DFT results

* Ta4N5 (space group I4/m, no. 87): PBEsol, quasi-harmonic to first order, at constant pressure, with the electrons' part, if any C_p at 300 K (PBEsol) 170.1 J/(mol K)
* CsCl-type YTl (space group Pm-3m, no. 221): PBEsol, quasi-harmonic to first order, at constant pressure, with the electrons' part, if any C_p at 300 K (PBEsol) 51.2 J/(mol K)
* Er2Pd6B (space group Fm-3m): PBEsol, quasi-harmonic to first order, at constant pressure, with the electrons' part, if any C_p at 300 K (PBEsol) 215.1 J/(mol K)
* BaPt2Cd4 (space group P42/mnm): PBEsol, quasi-harmonic to first order, at constant pressure, with the electrons' part, if any C_p at 300 K (PBEsol) 176.4 J/(mol K)
* PmAlSi (space group I41md): PBEsol, quasi-harmonic to first order, at constant pressure C_p at 300 K (PBEsol) 67.8 J/(mol K)
* Li4Mg3HgAs4 (space group P-43m, no. 215): PBEsol, quasi-harmonic to first order, at constant pressure C_p at 300 K (PBEsol) 278 J/(mol K)
* Y3Tc (space group Pnma): PBEsol, quasi-harmonic to first order, at constant pressure, with the electrons' part, if any C_p at 300 K (PBEsol) 100.0 J/(mol K)
* Ca2Pd3PtAs3 (space group Imm2, no. 44): PBEsol, quasi-harmonic to first order, at constant pressure C_p at 300 K (PBEsol) 218.7 J/(mol K)
* PrOs2Si2 (space group I4/mmm, no. 139): PBEsol, quasi-harmonic to first order, at constant pressure C_p at 300 K (PBEsol) 114.0 J/(mol K)
* ScCu2Si2 (space group I4/mmm, no. 139): PBEsol, quasi-harmonic to first order, at constant pressure C_p at 300 K (PBEsol) 113.5 J/(mol K)
* NaMgGa4 (space group P-6m2, no. 187): PBEsol, quasi-harmonic to first order, at constant pressure, with the electrons' part, if any C_p at 300 K (PBEsol) 151.2 J/(mol K)